Calculations on Zr_{i} diffusion in ZnSe (zinc selenide) in F-43m (zinc-blende, +1 charge state, unpaired electrons: 3) with hybrid DFT (HSE06) (remark: The search reached its limit of time before it had tried every likely hop, so a lower path is likelier than usual; If the spin changes on the way, to 1 unpaired electrons, the barrier in r2SCAN could be as low as 0.78 eV) yield a migration barrier for 3D percolation of 1.72 eV.